We ran r²SCAN+U on CuMnRhO6 (C2/c) and found that its average atomic basin volume of copper from Bader analysis is 8.9 Å^3, its average atomic basin volume of manganese from Bader analysis is 6.5 Å^3, its average atomic basin volume of rhodium from Bader analysis is 9.8 Å^3 and its average atomic basin volume of oxygen from Bader analysis is 11.0 Å^3.

We ran r²SCAN+rVV10 on Pu3Sb (Pm-3m) and found that its average atomic basin volume of plutonium from Bader analysis is 24.6 Å^3 and its average atomic basin volume of antimony from Bader analysis is 32.1 Å^3.

We ran r2SCAN meta-GGA on Pd2Ag2Au7 (Immm) and found that its average atomic basin volume of palladium from Bader analysis is 16.2 Å^3, its average atomic basin volume of silver from Bader analysis is 15.0 Å^3 and its average atomic basin volume of gold from Bader analysis is 19.1 Å^3.

We ran r²SCAN+U on LiScVCl6 (P-31c) and found that its average atomic basin volume of lithium from Bader analysis is 4.0 Å^3, its average atomic basin volume of scandium from Bader analysis is 9.6 Å^3, its average atomic basin volume of vanadium from Bader analysis is 11.3 Å^3 and its average atomic basin volume of chlorine from Bader analysis is 29.1 Å^3.

We ran r2SCAN meta-GGA on WRh2Ir (Ama2) and found that its average atomic basin volume of tungsten from Bader analysis is 12.7 Å^3, its average atomic basin volume of rhodium from Bader analysis is 14.1 Å^3 and its average atomic basin volume of iridium from Bader analysis is 15.9 Å^3.

We ran r2SCAN meta-GGA on La2ZnSi (Fm-3m) and found that its average atomic basin volume of lanthanum from Bader analysis is 24.1 Å^3, its average atomic basin volume of zinc from Bader analysis is 24.2 Å^3 and its average atomic basin volume of silicon from Bader analysis is 30.8 Å^3.

When ordered Hf0.5Zr0.5Al (P4/mmm) is calculated with r2SCAN meta-GGA, the average atomic basin volume of hafnium from Bader analysis is 18.0 Å^3, the average atomic basin volume of zirconium from Bader analysis is 17.5 Å^3 and the average atomic basin volume of aluminum from Bader analysis is 20.1 Å^3.

When KAgSn2Cl6 (P1) is calculated with r²SCAN+rVV10, the average atomic basin volume of potassium from Bader analysis is 21.5 Å^3, the average atomic basin volume of silver from Bader analysis is 20.5 Å^3, the average atomic basin volume of tin from Bader analysis is 25.4 Å^3 and the average atomic basin volume of chlorine from Bader analysis is 30.6 Å^3.

We ran r2SCAN meta-GGA on Mg14HfSb (Amm2) and found that its average atomic basin volume of magnesium from Bader analysis is 17.2 Å^3, its average atomic basin volume of hafnium from Bader analysis is 62.4 Å^3 and its average atomic basin volume of antimony from Bader analysis is 45.6 Å^3.

When ThRh2 (P63/mmc) is calculated with r2SCAN meta-GGA, the average atomic basin volume of thorium from Bader analysis is 19.1 Å^3 and the average atomic basin volume of rhodium from Bader analysis is 18.8 Å^3.

When Ca3Cd3CoO8 (R-3m) is calculated with r²SCAN+U, the average atomic basin volume of calcium from Bader analysis is 11.5 Å^3, the average atomic basin volume of cadmium from Bader analysis is 15.2 Å^3, the average atomic basin volume of cobalt from Bader analysis is 7.1 Å^3 and the average atomic basin volume of oxygen from Bader analysis is 14.0 Å^3.

We ran r2SCAN meta-GGA on Mg2Rh3Sn (P-3m1) and found that its average atomic basin volume of magnesium from Bader analysis is 5.1 Å^3, its average atomic basin volume of rhodium from Bader analysis is 21.6 Å^3 and its average atomic basin volume of tin from Bader analysis is 16.2 Å^3.

We ran r2SCAN meta-GGA on Na7O2(PO4) (Ibam) and found that its average atomic basin volume of sodium from Bader analysis is 9.3 Å^3, its average atomic basin volume of phosphorus from Bader analysis is 2.9 Å^3 and its average atomic basin volume of oxygen from Bader analysis is 20.7 Å^3.

We ran r²SCAN+rVV10 on CsHg5Br11 (C2/m) and found that its average atomic basin volume of cesium from Bader analysis is 36.9 Å^3, its average atomic basin volume of mercury from Bader analysis is 23.9 Å^3 and its average atomic basin volume of bromine from Bader analysis is 35.3 Å^3.

When K3Dy2YO6 (C2/m) is calculated with r2SCAN meta-GGA, the average atomic basin volume of potassium from Bader analysis is 18.5 Å^3, the average atomic basin volume of dysprosium from Bader analysis is 13.8 Å^3, the average atomic basin volume of yttrium from Bader analysis is 12.7 Å^3 and the average atomic basin volume of oxygen from Bader analysis is 16.0 Å^3.

We ran r2SCAN meta-GGA on ordered Hf0.5Zr0.5O2 (P21) and found that its average atomic basin volume of hafnium from Bader analysis is 9.8 Å^3, its average atomic basin volume of zirconium from Bader analysis is 9.9 Å^3 and its average atomic basin volume of oxygen from Bader analysis is 12.0 Å^3.

When YSc4Zn5 (P4/mmm) is calculated with r2SCAN meta-GGA, the average atomic basin volume of yttrium from Bader analysis is 17.2 Å^3, the average atomic basin volume of scandium from Bader analysis is 12.4 Å^3 and the average atomic basin volume of zinc from Bader analysis is 25.2 Å^3.

When La2Mg6Ag (C2/m) is calculated with r2SCAN meta-GGA, the average atomic basin volume of lanthanum from Bader analysis is 31.0 Å^3, the average atomic basin volume of magnesium from Bader analysis is 19.8 Å^3 and the average atomic basin volume of silver from Bader analysis is 47.9 Å^3.

When CaMg11Rh (C2/m) is calculated with r2SCAN meta-GGA, the average atomic basin volume of calcium from Bader analysis is 17.0 Å^3, the average atomic basin volume of magnesium from Bader analysis is 14.7 Å^3 and the average atomic basin volume of rhodium from Bader analysis is 77.7 Å^3.

When GeSF2 (Pnna) is calculated with r²SCAN+rVV10, the average atomic basin volume of germanium from Bader analysis is 9.8 Å^3, the average atomic basin volume of sulfur from Bader analysis is 30.5 Å^3 and the average atomic basin volume of fluorine from Bader analysis is 16.2 Å^3.

When chromium germanium carbide (R-3m) is calculated with r2SCAN meta-GGA, the average atomic basin volume of chromium from Bader analysis is 9.4 Å^3, the average atomic basin volume of germanium from Bader analysis is 19.0 Å^3 and the average atomic basin volume of carbon from Bader analysis is 10.4 Å^3.

We ran r²SCAN+rVV10 on KTlSn2Cl6 (C2/c) and found that its average atomic basin volume of potassium from Bader analysis is 20.8 Å^3, its average atomic basin volume of thallium from Bader analysis is 29.7 Å^3, its average atomic basin volume of tin from Bader analysis is 25.3 Å^3 and its average atomic basin volume of chlorine from Bader analysis is 31.6 Å^3.

When Co2P2O7 (P-1) is calculated with r²SCAN+U, the average atomic basin volume of cobalt from Bader analysis is 9.9 Å^3, the average atomic basin volume of phosphorus from Bader analysis is 2.7 Å^3 and the average atomic basin volume of oxygen from Bader analysis is 13.4 Å^3.

When Cs2NbBr6 (Fm-3m) is calculated with r²SCAN+rVV10, the average atomic basin volume of cesium from Bader analysis is 36.6 Å^3, the average atomic basin volume of niobium from Bader analysis is 13.2 Å^3 and the average atomic basin volume of bromine from Bader analysis is 36.4 Å^3.